Simulation summary

r2SCAN+rVV10 with HSE06 band edges gives a missing oxygen atom in CdMoTeO6 in No. 113 (atomic position 4e: 0.18, 0.68, 0.43) a full width at half maximum of the emission band at room temperature for hole capture at charge +1 of 0.72 eV.
r2SCAN+rVV10 with HSE06 band edges predicts that europium incorporated on the cadmium sublattice in CdCON2H4Cl2 in No. 2 has an emission linewidth at room temperature for electron capture by the +1 charge state of 0.49 eV.
HSE predicts that a fluorine interstitial in CaF2 in No. 225 has an emission linewidth at room temperature for electron capture by the 0 charge state of 0.91 eV.
r2SCAN with HSE06 band edges gives lanthanum incorporated on the barium sublattice in BaY4Si5O17 in No. 11 a full width at half maximum of the emission band at room temperature for hole capture at charge 0 of 0.71 eV.